Compound  Space group  Method  Unit-cell volume (9 atoms) [Å³]
SrPtTeO6  P312  HSE  127.2